Calculations on the (010) surface of Cd31SnSe24S8 (P1) with DFT-r2SCAN yield a specific surface energy of 0.31 J m⁻².
Calculations on the titanium manganese hydride TiMnH (No. 129) with DFT-r2SCAN yield a density of 5.35 g/cc, a cohesion energy of 3.69 eV/atom and a DOS(E$_{F}$) of 0.53 per eV per atom.
Calculations on the Cu-Y-Sn compound CuYSn (No. 186) with HISS yield a mean atomic volume of 21.6 Å³ per atom.
With r²SCAN+U, we obtain for RbTlUCl6 (P-31c) a Rb-site V$_{zz}$ of 1.63 ×10²¹ V/m², an EFG asymmetry parameter η at the Rb site of 0.00, a magnitude of the Rb quadrupole coupling constant of 5.27 MHz, a position of the highest-frequency peak in the rubidium NQR spectrum of 2.63 MHz, a Tl-site V$_{zz}$ of 5.07 ×10²¹ V/m² and an EFG asymmetry parameter η at the Tl site of 0.00.
Calculations on the Zr-Ta-Ir compound Zr$_{2}$TaIr$_{3}$ (No. 71) with DFT-r2SCAN yield a ħω_p (intraband, unscreened) of 3.92 eV, a smallest principal value of unscreened ħω_p of 2.15 eV, a lowest plasmon excitation energy of 13.68 eV, an opaque-surface solar absorptance α$_{sol}$ of 46 %, a VLT (10 nm film) of 20 % and a hyperbolic bandwidth of 0.00 eV.
With DFT-r2SCAN, we obtain for LiTl4F5 (I4/m) a static dielectric constant of 22.9.
With DFT-r2SCAN, we obtain for AuGeS (No. 29) an Au 5d electron count per atom (filled states) of 9.4, an Au 5d-band center vs. E$_{F}$ (occupied states) of -5.17 eV, a Ge 4s electron count per atom (filled states) of 1.7, a Ge 4s-band center vs. E$_{F}$ (occupied states) of -8.26 eV, a Ge 4p electron count per atom (filled states) of 2.4 and a Ge 4p-band center vs. E$_{F}$ (occupied states) of -4.21 eV.
With DD-RSH-CAM, we obtain for N on O's site in CsNaTiO3 (Cmcm) (site 8e at 0.29 0 0) a (2+/+) double donor level above the valence band of 2.57 eV, a (2+/+) double donor level below the conduction band of 4.62 eV, a (+/0) donor level above the valence band of 3.16 eV, a (+/0) donor level below the conduction band of 4.04 eV, a (0/-) acceptor level above the valence band of 3.62 eV and a (0/-) acceptor level below the conduction band of 3.57 eV.
With DFT-PBEsol, we obtain for Y2FeRu3 (R-3m) a current-weighted MFP at room temperature of 4.6 nm and a current polarization (j$_{maj}$ − j$_{min}$)/(j$_{maj}$ + j$_{min}$) of 34 %.
Calculations on a free-standing 2D crystal of 1T-HfS$_{2}$ (layer count 2) with r²SCAN+D3(BJ) yield a cleavage energy of 0.35 J m⁻².
With DFT-r2SCAN, we obtain for La2CuZn4Ga3 (P-4m2) a CIE L* of 78, a CIELAB a* of -1, a CIELAB yellow-blue coordinate b* of 2 and a metric chroma C*$_{ab}$ of 2.
With DFT-r2SCAN, we obtain for the Sr-Pt-Ag-In compound Sr$_{2}$Pt$_{4}$AgIn$_{3}$ (No. 115) a CIE L* of 81, a CIELAB a* of 0.00, a CIELAB yellow-blue coordinate b* of 7 and a metric chroma C*$_{ab}$ of 7.
Calculations on the Fe-In compound FeIn$_{3}$ (No. 136) with MACE-MPA-0 (machine-learned potential) yield a lowest zone-center optical phonon frequency (negative if imaginary) of 31.09 cm^-1.
Calculations on Sr$_{2}$ZnO$_{6}$H$_{6}$ (No. 14) with DFT-r2SCAN (remark: without LO-TO splitting) yield a top zone-centre optical mode of 3670 cm^-1.
Calculations on the neodymium iridium germanide NdIr$_{2}$Ge$_{2}$ (No. 129) with DFT-r2SCAN yield a density of states at the Fermi energy of 0.49 per eV per atom.
With r²SCAN+rVV10, we obtain for Cs$_{4}$GeTe$_{6}$ (No. 14) a hole eff. mass (7° from a) of 3.6 m_e, a hole effective mass along b of 6.5 m_e and a m$_{h}$* (7° from c*) of 7.3 m_e.
Calculations on a neutral Na vacancy in NaRb$_{2}$AsF$_{6}$ (No. 225) (40-atom host supercell) with DFT-PBEsol yield a mean outward displacement of first-shell atoms from the defect site of 0.092 Å and a maximum change in position of a host atom of 0.094 Å.
With r²SCAN+rVV10, we obtain for amorphous Sn65In21Ga9Zn5 oxide (remark: a learned potential made the glass) a density of 6.487 g/cc, a Young's modulus E of 122.524 GPa, a mean cation coordination number of 5.610, a bond length (mean) of 2.068 Å and a formation energy per atom (E$_{form}$) of -1.764 eV/atom.
Calculations on Ba6Mg5Ag (Cmmm) with DFT-r2SCAN yield an E$_{f}$ of -0.07 eV/atom.
Calculations on Pd$_{8}$Ge$_{2}$As (No. 71) with DFT-r2SCAN yield a 4d-projected local density of states at the Fermi level per eV per palladium atom of 0.25, a 4s-projected local density of states at the Fermi level per eV per germanium atom of 0.056, a 4p-projected local density of states at the Fermi level per eV per germanium atom of 0.24, a 4s-projected local density of states at the Fermi level per eV per arsenic atom of 0.059 and a 4p-projected local density of states at the Fermi level per eV per arsenic atom of 0.54.
With DFT-r2SCAN, we obtain for the copper tantalum sulfide CuTaS$_{2}$ (No. 186) a Cu-site V$_{zz}$ of -5.16 ×10²¹ V/m², an EFG asymmetry parameter η at the Cu site of 0.00, a magnitude of the Cu quadrupole coupling constant of 27.4 MHz, a position of the highest-frequency peak in the copper NQR spectrum of 13.7 MHz, a Ta-site V$_{zz}$ of -6.37 ×10²¹ V/m² and an EFG asymmetry parameter η at the Ta site of 0.00.
With r²SCAN+rVV10, we obtain for Eu(H$_{2}$PO$_{4}$)$_{2}$·H$_{2}$O (No. 2) an effective mass of electrons in the layer plane of 0.54 m_e, a m$_{e}$* (DOS) of 0.36 m_e, a conduction-band effective DOS at room temperature of 5.5e+18 per cm³, an E(next same-spin CB) − E(lowest CB) of 1.05 eV, an E$_{CBM}$(opposite spin) − E$_{CBM}$ of 0.07 eV and a valence-band density-of-states effective mass of 43 m_e.
With PET-OMat-S (machine-learned potential), we obtain for the Hf-Ta-W-Sn compound Hf$_{2}$TaW$_{3}$Sn$_{2}$ (No. 8) a transverse sound velocity v$_{t}$ of the polycrystalline aggregate of 1.982 km/s and a Debye temperature Θ$_{D}$ from the average sound velocity of 247.3 K.
Calculations on Mg2Sn3O8 (C2/m) (at 300 K) with DFT-r2SCAN yield a median heat-carrier speed in the most thermally conductive direction of 3.1 km/s and a median τ$_{ph}$ (heat carriers, highest-κ direction) of 18 ps.